PET-OMAD-S (machine-learned potential) predicts that LiBS2 (I-42d) has a cell volume V (16 atoms) of 231.7 Å³.
r2SCAN+rVV10 predicts that RbSr₁₀SnSb₉ (Iba2) has a unit cell volume of 2894 Å³ and a number of formula units Z of 4.
MACE-MPA-0+D3(BJ) (machine-learned potential) predicts that Zn2Sn2AsP3 (C2) has a conventional cell volume of 371.1 Å³, a number of atoms in the cell of 16 and a volume per atom of 23.20 Å³.
BEEF-vdW gives LaCu₅ (F-43m) a cell volume (Z = 4) of 388.3 Å³.
PET-OMat-S (machine-learned potential) gives LaSc₂In₃ (P4/mmm) a conventional cell volume (Z = 1) of 151.4 Å³.
r2SCAN+rVV10 predicts that MgHfTe2 (P63/mmc) has a conventional cell volume of 196.9 Å³ and a number of formula units Z of 2.
PBE gives Na₂PtO₂ (Immm) a unit cell volume (Z = 2) of 141.1 Å³.
PET-OMat-S (machine-learned potential) gives Ge₃SeTe₂ (Pmmn) a unit cell volume of 317.0 Å³ and a number of atoms in the cell of 12.
PBEsol predicts that Mn4GaAl (Cmmm) has a unit cell volume (12 atoms) of 135.0 Å³.
r2SCAN+SOC predicts that La₂CoSn (R3m) has a unit cell volume (hexagonal axes, 12 atoms) of 307.0 Å³.
r2SCAN gives UPtGa (P-62m) a unit cell volume (Z = 3) of 179.3 Å³.
LDA gives wurtzite GaP (P63mc) a conventional cell volume (Z = 2) of 78.81 Å³.
r2SCAN predicts that W₂IrPt (Pmm2) has a cell volume V of 60.12 Å³ and a number of formula units Z of 1.
EAM (force field) predicts that Zr₅Al₃ (Fmmm) (remark: doubtful: it relaxed to a cell whose proportions differ from the given one's by over 8%) has a volume of the unit cell of 695.9 Å³ and a number of formula units Z of 4.
HSE06 gives K2Na2SeTe (P4mm) a cell volume of 192.5 Å³ and a number of formula units Z of 1.
r2SCAN gives CuAg₂Zn₆ (C2/c) a unit cell volume (Z = 4) of 536.8 Å³ and a volume per atom of 14.91 Å³.
PBEsol predicts that CuHg₂InS₄ (Cm) has a unit cell volume of 368.1 Å³ and a number of atoms in the cell of 16.
r2SCAN+U gives MgW₃O₈ (P2/m) a unit cell volume of 136.3 Å³ and a number of formula units Z of 1.
r2SCAN gives Cs5GeO3(NH)(NH2) (C2/m) a volume of the conventional unit cell of 1208 Å³, a number of atoms in the cell of 56 and a volume per atom of 21.57 Å³.
rVV10 gives InAsS3 (C2/m) a unit cell volume (Z = 4) of 470.9 Å³.
vdW-DF3-opt1 gives K₂AgF₃ (Immm) a cell volume (12 atoms) of 202.0 Å³ and a volume per atom of 16.84 Å³.
r2SCAN+rVV10 gives Ca₂AsN₃ (Cmc2₁) a unit-cell volume (24 atoms) of 358.6 Å³.
Stillinger-Weber (force field) predicts that ordered Zn₀.₅Cd₀.₅S (P-4m2) has a unit cell volume of 88.63 Å³, a number of atoms in the cell of 4 and a volume per atom of 22.16 Å³.
EAM (force field) predicts that Ta₂Co₃Au₂ (R-3m) has a unit cell volume (hexagonal axes) of 322.7 Å³ and a number of formula units Z of 3.